compound	symmetry	system	theory	remark	result
ordered Hf₀.₂₅Zr₀.₇₅S₁.₅Se₀.₅	R3̄m, no. 166	in the unit cell of TiZr₃S₆Se₂	PBEsol	-	c44 30.81 GPa; Poisson's ratio (Voigt–Reuss–Hill average) 0.256; longitudinal sound speed in the polycrystalline material 4.186 km s⁻¹; shear sound speed (polycrystalline) 2.397 km s⁻¹; elastic-constant Debye temperature TD 281.8 K
high-temperature clinoenstatite (MgSiO3)	C2/c	Li on Mg's site, site 4e at 0 0.74 0.25, in the growth that favours it most	r2SCAN with HSE06 band edges	further charges may be stable	energy of defect formation with the Fermi level at the gap centre -0.11 eV
C₈H₂₀AuF₆N₄P	C2/m, no. 12	-	HSE06+BSE	-	binding energy Eb of the lowest-energy direct exciton 1.502 eV; optical gap (lowest bright exciton) 3.333 eV; refractive index at 589 nm including excitonic effects 1.683
WSe₂	P6̄m2, no. 187	-	r2SCAN + spin-orbit coupling	The undoped crystal's own electrons and holes change the coefficient by 10 μV/K or more up to 10¹⁸ per cm³ at 900 K, and the second set's often at heavier doping and lower temperature too. Those values hang on the gap, and on giving electrons and holes the same relaxation time. r2SCAN usually makes a gap too narrow. HSE06 gives these bands a gap of 1.42 eV	undoped c-axis Seebeck coefficient at 600 K -386 μV/K